DFT results

Compound & Space group & Theory & BEEF-vdW uncertainty in the adsorption energy of OH [eV] & BEEF-vdW ensemble uncertainty in the Cl adsorption energy [eV] & BEEF-vdW ensemble spread of the difference between the Cl* and OH* binding energies [eV] \\
\hline
Mg$_6$PdIn$_3$(31$\bar{1}$) surface & P2$_1$/m & the study of adsorption in BEEF-vdW (on RPBE's structures) & 0.38 & 0.29 & 0.14 \\